HSE06 run on rhombohedral LiBrF6 in R-3m finished: theoretical smallest direct gap = 5.098 eV, hole mass (harmonic mean over directions) = 3.830 m_e
HSE06 run on Na2ZrSeO6 in R-3 finished: theoretical smallest direct gap = 3.864 eV
DD-r2SCANH run on monoclinic Zn2HgBeMg2Te6 in C2, applied [100]–[010] shear of +2.25% finished: theoretical smallest direct gap = 2.329 eV
r2SCAN+D3(BJ) run on orthorhombic carbon disulfide (CS2) in Cmce finished: theoretical smallest direct gap = 3.216 eV